DFT results

- Cs1 I6 Mn1 Rb1 in F-43m: r2SCAN+rVV10 (remark: another spin order may be lower) magnetic moment 3.00 μB per formula unit